formula; space group; experiment; theory; remark; formation energy [eV per atom]
Cd3HgSe2Te2; P3m1; -; DFT (r2SCAN); -; -0.54
monoclinic AgSnF5; C2/c; -; DFT (r2SCAN); -; -2.26
orthorhombic HfPSe; Immm; -; MS0; doubtful: it includes the strain energy of another functional's geometry; -1.13
monoclinic Y2IrSe5; C2/m; -; r²SCAN+rVV10; -; -1.42
trigonal SrInIrO6; P-31c; -; DFT (r2SCAN); -; -1.50
m-Co4Al13; C2/m; -; DFT (r2SCAN); -; -0.34
orthorhombic Sr4PdCu3; Pmm2; -; BEEF-vdW; -; -0.28
monoclinic C2H5N3S3; Cc; -; OFR2; doubtful: it includes the strain energy of another functional's geometry; 0.01
MgRuPdIn; F-43m; -; WC; -; -0.29
cubic Y2CuAu; Fm-3m; -; DFT (PBEsol); -; -0.55
orthorhombic ordered HgS0.25Se0.75; Pmmm; -; DFT (r2SCAN); -; -0.11
Ag2CdGeS4; I-4; -; DFT (r2SCAN); -; -0.46
rhombohedral NaAlSnPbO6; R3; -; mBEEF; -; -1.96
rhombohedral Ta2NbCo9; R-3m; -; DFT (r2SCAN); -; -0.06
rhombohedral aluminium monoselenide; R3m; -; r²SCAN+rVV10; -; -0.82
C40 niobium disilicide; -; formation enthalpy -134.2 kJ/mol; DFT (PBEsol); -; -0.66
monoclinic Rb3LaAc2Te6; C2/m; -; r²SCAN+rVV10; -; -1.75
hexagonal silicon dioxide; P6_322; SiO2 (alpha quartz, P3121): formation enthalpy -910.94 kJ/mol, or -3.1471 eV/atom; r²SCAN-L; -; -2.84
monoclinic Ti16C5N3; Cm; -; DFT (r2SCAN); -; -0.99
D03 Fe3Ga; Fm-3m; -; hybrid DFT (HSE06); -; -0.07
monoclinic Sr(NH3)2Cl2; C2/m; -; r²SCAN+rVV10; -; -1.07
trigonal Cs2AgNpI6; P-3m1; -; r²SCAN+rVV10; -; -1.37
orthorhombic Hf5Sb3; Pnma; -; DFT (r2SCAN); -; -0.54
hexagonal ErHS; P-6m2; -; DFT (r2SCAN); -; -1.78